Computed values

- BiCrSbO6 (space group P42nm), at 600 K: r2SCAN+U cubic forces at classical thermal displacements percent of harmonic 20, four phonon percent of heat carrying phonons scattering 8, tunnelling percent of conductivity 11
- BaZnOTe (space group P63mc), at T = 300 K: r2SCAN+rVV10 cubic forces at classical thermal displacements percent of harmonic 23, four phonon percent of heat carrying phonons scattering 9, tunnelling percent of conductivity 1
- MgCdSe2 (space group I-42d), at 300 K: r2SCAN+rVV10 cubic forces at classical thermal displacements percent of harmonic 23, four phonon percent of heat carrying phonons scattering 20, tunnelling percent of conductivity 2
- AgIn2SbTe2 (space group I-4m2), at T = 300 K: r2SCAN+rVV10 cubic forces at classical thermal displacements percent of harmonic 22, four phonon percent of heat carrying phonons scattering 31, tunnelling percent of conductivity 4
- Al2Se2S (space group I41md), at T = 600 K: r2SCAN+rVV10 cubic forces at classical thermal displacements percent of harmonic 24, four phonon percent of heat carrying phonons scattering 34, tunnelling percent of conductivity 11
- SrV2F6 (space group P-31m), at 300 K: r2SCAN+U cubic forces at classical thermal displacements percent of harmonic 23, four phonon percent of heat carrying phonons scattering 11, tunnelling percent of conductivity 8
- Chinese purple (BaCuSi2O6) (space group I41/acd), at T = 600 K: DFT-r2SCAN cubic forces at classical thermal displacements percent of harmonic 20, four phonon percent of heat carrying phonons scattering 26, tunnelling percent of conductivity 62
- VSbSe3 (space group Pnma), at T = 300 K: r2SCAN+rVV10 cubic forces at classical thermal displacements percent of harmonic 17, four phonon percent of heat carrying phonons scattering 11, tunnelling percent of conductivity 3
- tantala (space group Pmmn), at T = 300 K: DFT-r2SCAN cubic forces at classical thermal displacements percent of harmonic 14, four phonon percent of heat carrying phonons scattering 10, tunnelling percent of conductivity 5
- palladium(II) disulfate (space group P21/c), at T = 300 K: DFT-r2SCAN cubic forces at classical thermal displacements percent of harmonic 14
- scandium oxysulfide (space group P63/mmc), at T = 300 K: DFT-r2SCAN cubic forces at classical thermal displacements percent of harmonic 14, four phonon percent of heat carrying phonons scattering 5, tunnelling percent of conductivity 2
- Hf2ON2 (space group I4/mmm), at T = 300 K: DFT-r2SCAN cubic forces at classical thermal displacements percent of harmonic 13, four phonon percent of heat carrying phonons scattering 9, tunnelling percent of conductivity 1